{"formula": "RuPt2Ni2Al5", "sg": "P4mm", "case": "(110) surface, 6.4 Å film", "xc": "PBEsol+DMFT", "electronic specific heat coefficient [mJ/(mol K²)]": 12.02}